Simulation summary

Task: estimate the r2SCAN result for cubic ZnMg3O4 (I-43m).
Answer: magnetic moment 0.00 μB per formula unit

Task: estimate the r²SCAN+rVV10 result for orthorhombic BiGeTe3 (Cmc2_1).
Answer: magnetic moment 0.00 μB per formula unit

Q: What does HSE03 give for Li2CdMn3O8 (R-3m) (remark: another spin order may be lower)?
A: The magnetic moment per formula unit is 9.00 μB.

Q: What does r²SCAN+rVV10 give for orthorhombic thallium(III) chloride (Pnnm)?
A: The magnetic moment per formula unit is 0.00 μB.

Q: What does LDA (VWN) give for 2H-barium manganite (P6_3/mmc) (remark: not the ground state)?
A: The net magnetic moment is 2.96 μB per formula unit.

Task: estimate the PBEsol+SOC result for Eu2H3Cl (P-3m1).
Answer: net moment per formula unit 13.92 μB

Task: estimate the r2SCAN result for tetragonal PdTi2Hf2 (I4/mmm).
Answer: magnetic moment 0.00 μB/formula unit

Q: What does PBEsol give for Fe6BGe2 (P-62m)?
A: The total spin moment is 12.49 μB per formula unit.

Q: What does HSE06+D3 give for monoclinic Y2Cd2O6H6Cl3F (P2_1/m)?
A: The total magnetic moment is 0.00 μB/formula unit.

Q: What does r2SCAN give for monoclinic KSbP2O8 (C2/m)?
A: The net magnetic moment is 0.00 μB per formula unit.

Q: What does OFR2 give for orthorhombic Ir3Fe5 (Cmmm)?
A: The total magnetization is 0.00 μB per formula unit.

Q: What does LDA give for BaPdPtZn2 (I4mm)?
A: The magnetic moment per formula unit is 0.00 μB.

Q: What does r2SCAN give for trigonal MnCu2Te2 (P-3m1)?
A: The total spin moment is 0.00 μB per formula unit.

Q: What does r2SCAN give for LuCoBeSi (Cmcm)?
A: The net magnetic moment is 0.00 μB/formula unit.

Task: estimate the r2SCAN result for monoclinic Au2AgPd8 (C2/m) (remark: the magnetic order is undecided).
Answer: magnetic moment 1.94 μB per formula unit

Task: estimate the r²SCAN+rVV10 result for KCu2SiSe4 (I-42m) (remark: the magnetic order is undecided).
Answer: magnetic moment 0.4 μB/formula unit

Q: What does r²SCAN+rVV10 give for trigonal Zr5O2N4I4 (P-3m1)?
A: The magnetic moment is 0.00 μB/formula unit.

Q: What does vdW-DF2 give for monoclinic Mn2Rh2SbPb3 (Pm)?
A: The net moment is 0.00 μB/formula unit.

Task: estimate the PBE result for tetragonal Mn9CaSi2 (I4_1/amd) (remark: another spin order may be lower).
Answer: total magnetic moment 8.63 μB per formula unit

Q: What does r2SCAN give for cubic Ni3Li2F8 (P4_332)?
A: The net magnetic moment per f.u. is 6.00 Bohr magnetons.

Task: estimate the r2SCAN result for trigonal BiPb3ScTh3 (P3m1).
Answer: magnetic moment 0.00 μB/formula unit

Task: estimate the r²SCANh result for trigonal Sc2YN3 (P-3m1).
Answer: net moment per formula unit 0.00 μB

Q: What does r²SCAN+rVV10 give for MgNiCu2Sb2 (I212121)?
A: The net moment per formula unit is 0.00 μB.

Q: What does r2SCAN give for Mo2Ga3 (P4/m)?
A: The net moment is 0.00 μB/formula unit.

Q: What does r2SCAN give for cubic Pb2CaLi (Fm-3m)?
A: The total magnetic moment is 0.00 μB/formula unit.

Q: What does r2SCAN give for trigonal TiMg5Sr2K2Sb8O30 (P3)?
A: The total spin moment per formula unit is 0.00 μB.

Q: What does r2SCAN give for tetragonal Ru3Hf5 (P4/mmm)?
A: The total magnetic moment per formula unit is 0.00 μB.

Q: What does RPBE give for cubic BiNiRe (F-43m) (remark: another spin order may be lower)?
A: The magnetic moment per formula unit is 3.22 μB.

Q: What does PBE give for tetragonal Ru4AgPt (P4/mmm) (remark: another spin order may be lower)?
A: The magnetic moment is 2.89 μB/formula unit.

Q: What does r²SCAN+rVV10 give for triclinic Al3InMg2Te4Se4 (P1)?
A: The net moment is 0.00 μB/formula unit.

Task: estimate the r²SCAN+rVV10 result for orthorhombic Ag5Mg5Sr2 (Pmmm).
Answer: total magnetic moment per formula unit 0.00 μB

Q: What does optB86b-vdW give for rhombohedral CeRbS2 (R-3m)?
A: The net magnetic moment is 1.0 μB per formula unit.